{"compound": "WNbMo2", "space_group": "Fm-3m", "system": "with the lattice vectors of TaNbMo2", "method": "PBEsol", "remark": "doubtful", "density of states within about 0.2 eV of the Fermi level [states/eV per atom]": 0.462}
{"compound": "LiNbN2", "space_group": "P-3m1", "method": "r2SCAN", "density [g/cm³]": 4.75, "energy above competing phases [meV/atom]": 226, "cohesive energy [eV/atom]": 5.31}
{"compound": "V6TcSi", "space_group": "Pm-3", "method": "isotropic Eliashberg theory in PBEsol", "superconducting temperature by isotropic Eliashberg theory [K]": 1.2}
{"compound": "Li13Cr5O18", "space_group": "Fdd2", "method": "r2SCAN+U+rVV10", "density [g/cm³]": 3.61}
{"compound": "YRhP", "space_group": "P63/mmc", "method": "linear response in PBEsol", "electron-phonon coupling λ": 0.91}
{"compound": "AlN", "method": "mBJ", "mean electron effective mass [electron masses]": 0.34}
{"compound": "LaIrIn5", "space_group": "P4/mmm", "method": "isotropic Eliashberg theory in PBEsol", "superconducting temperature by isotropic Eliashberg theory [K]": 0.0}
{"compound": "TiNiSi4", "space_group": "R-3m", "system": "(11-20) face, 7.3 Å slab", "method": "vdW-DF-cx", "work function [eV]": 4.47}
{"compound": "LiSc4Se5", "space_group": "R-3m", "method": "r2SCAN+rVV10", "width of the clear window above the lowest plasmon [eV]": 0.00, "width of the hyperbolic range of photon energy [eV]": 0.26, "chroma C*": 23, "lightness L*": 39, "redness a*": 8, "yellowness b*": -22}
{"compound": "Ba3FeO5", "space_group": "Ibam", "method": "r2SCAN+U", "largest atomic moment [μB]": 3.04, "magnetisation [T]": 0.00, "lead of parallel spins over the best other order [meV per magnetic atom]": -1}
{"compound": "GaSb grown in a hydrogen ambient (10^−1 bar, 400 °C, anion share 0.6) with Zn at a doping level of 10^19.38 cm⁻³ and given a post-growth anneal at 400 °C", "method": "r2SCAN", "log10 of the holes per cm³": 19.38, "acceptor level [eV]": 0.0106, "supersaturation [eV]": -0.564}
{"compound": "L12 ScPt3", "space_group": "Pm-3m", "system": "+4.5% uniaxial strain along [001], other dimensions held", "method": "PBEsol", "resistivity times mean free path, ρλ (in the basal plane) [10⁻¹⁶ Ω m²]": 10.25, "resistivity times mean free path, ρλ (along c) [10⁻¹⁶ Ω m²]": 10.95, "energy relative to the unstrained cell [meV/atom]": 29.81, "uniaxial stress, positive in tension [GPa]": 13.00}
{"compound": "IrSeI", "space_group": "F-43m", "method": "r2SCAN", "net magnetic moment [μB per atom]": 0.00}
{"compound": "Cs3Ge3BrCl8", "space_group": "Amm2", "method": "HSE06", "theoretical band gap [eV]": 1.79}
{"compound": "AgCuAl2", "space_group": "P-6m2", "method": "PBEsol", "lattice constant a [Å]": 2.849, "lattice constant c [Å]": 8.396, "density [g/cm³]": 6.341, "mean distance to the nearest neighbour [Å]": 2.612}
{"compound": "Sm3InC", "space_group": "Pm-3m", "method": "PBEsol", "density [g/cm³]": 7.76, "states at Fermi level [per eV per atom]": 0.38}